{"compound": "trigonal K2CuCoH6 (potassium copper cobalt hydride)", "space_group": "P-3m1, No. 164", "method": "DFT (r2SCAN)", "cell volume V (10 atoms) [Å³]": 125.4}
{"compound": "monoclinic C2H2BNF4", "space_group": "P2_1, No. 4", "method": "r2SCAN+rVV10", "unit cell volume [Å³]": 211.6, "number of atoms in the cell": 20, "volume per atom [Å³]": 10.58}
{"compound": "Bi2MnO6", "space_group": "P312", "method": "DFT (r2SCAN)", "volume of the conventional unit cell (Z = 1) [Å³]": 119.3}
{"compound": "orthorhombic Mg-Y-Au compound Mg3Y2Au2", "space_group": "Cmmm, No. 65", "method": "DFT-PBEsol", "conventional cell volume [Å³]": 328.7, "number of formula units Z": 2}
{"compound": "hexagonal Ti-Pt-Cu compound TiPtCu", "space_group": "P-6m2, No. 187", "method": "DFT (r2SCAN)", "cell volume V (3 atoms) [Å³]": 43.26, "volume per atom [Å³]": 14.42}
{"compound": "tetragonal Li2BaTiO4 (lithium barium titanium oxide)", "space_group": "I-42m, No. 121", "method": "rigid-ion Morse (force field)", "volume of the unit cell [Å³]": 214.2, "number of formula units Z": 2}
{"compound": "stannite Cu2HgSnSe4", "space_group": "I-42m", "method": "rSCAN", "unit cell volume (Z = 2) [Å³]": 395.2, "volume per atom [Å³]": 24.70}
{"compound": "tetragonal Cs2K2AuCl3 (cesium potassium gold chloride)", "space_group": "P4/mmm, No. 123", "method": "DFT-PBEsol", "conventional cell volume [Å³]": 302.9, "number of atoms in the cell": 8}